First-principles data

Q: What does rVV10 give for KTaO3 (Pm-3m)?
A: The unit-cell volume (5 atoms) is 65.16 Å³ and the volume per atom is 13.03 Å³.

Task: estimate the r2SCAN meta-GGA result for SrGa4As4 (P-3m1).
Answer: volume of the conventional unit cell (Z = 1) 213.8 Å³

Q: What does HSE06 hybrid DFT give for PbCu7W8O32 (C2)?
A: The volume of the unit cell is 1100 Å³, the number of formula units Z is 2 and the volume per atom is 11.46 Å³.

Task: estimate the r2SCAN meta-GGA result for FePbTeO₆ (P312).
Answer: cell volume V 120.8 Å³, number of atoms in the cell 9 and volume per atom 13.42 Å³

Q: What does r2SCAN meta-GGA give for indium nitride (InN)?
A: The volume of the conventional unit cell (Z = 2) is 62.37 Å³ and the volume per atom is 15.59 Å³.

Q: What does MACE-MPA-0 (machine-learned potential) give for orthorhombic zinc silicon nitride (Pna2₁)?
A: The cell volume (16 atoms) is 170.1 Å³.

Q: What does r2SCAN+D3(BJ)-ATM give for Ag2In (R3m)?
A: The volume of the conventional unit cell (hexagonal axes, Z = 3) is 171.7 Å³.

Q: What does r2SCAN meta-GGA give for ZrVP (Pnma)?
A: The unit cell volume (12 atoms) is 183.4 Å³.

Q: What does r2SCAN meta-GGA give for SrPt6P2 (Pa-3)?
A: The volume of the unit cell is 617.8 Å³ and the number of atoms in the cell is 36.

Task: estimate the HSE06+D3 result for YSbO₃ (R3̄).
Answer: cell volume V (hexagonal axes, Z = 6) 514.2 Å³ and volume per atom 17.14 Å³

Task: estimate the r2SCAN meta-GGA result for CoMnFeCrN4 (I-4).
Answer: conventional cell volume (Z = 2) 170.6 Å³

Task: estimate the r2SCAN meta-GGA result for Ba₂Au₂Ag₂SnGe₃ (C2).
Answer: unit-cell volume (20 atoms) 476.3 Å³

Task: estimate the r2SCAN meta-GGA result for TaMoO (P21).
Answer: cell volume V 1032 Å³ and number of atoms in the cell 72

Task: estimate the r2SCAN meta-GGA result for tungsten mononitride (WN) (P6₃mc).
Answer: unit cell volume (Z = 2) 46.73 Å³ and volume per atom 11.68 Å³

Q: What does PET-MAD-S 1.6 (machine-learned potential) give for CSi₁₁ (Pmm2)?
A: The unit cell volume (12 atoms) is 218.6 Å³.

Q: What does DFT (PBEsol) give for Fe₃Ni₅ (Pm)?
A: The cell volume is 85.57 Å³ and the number of atoms in the cell is 8.